Calculated properties

[DFT (PBEsol)] La8Ge3Se5 (R-3m): lattice constant a = 8.636 Å, lattice constant c = 21.05 Å, density = 6.316 g/cm³, mean distance to the nearest neighbour = 3.030 Å, mean distance from La to its 6 nearest neighbours = 3.049 Å
[DFT (r2SCAN)] full-Heusler TaFe2Al (Fm-3m, cubic), under an applied pressure of 8 GPa: lattice constant a = 5.806 Å, density = 10.85 g/cm³, mean distance to the nearest neighbour = 2.514 Å, shortest distance from Fe to its first shell of neighbours = 2.514 Å, longest distance from Fe to its first shell of neighbours = 2.514 Å, change in volume = -3.075 %
[DFT (PBEsol)] V2Rh3 (Immm, orthorhombic): lattice constant a = 2.701 Å, lattice constant b = 3.586 Å, lattice constant c = 13.74 Å, density = 10.24 g/cm³, mean distance to the nearest neighbour = 2.582 Å
[DFT (r2SCAN)] Sr2Ge (Fm-3m): lattice constant a = 7.648 Å, density = 3.680 g/cm³, mean distance to the nearest neighbour = 3.312 Å, shortest distance from Ge to its first shell of neighbours = 3.312 Å, longest distance from Ge to its first shell of neighbours = 3.312 Å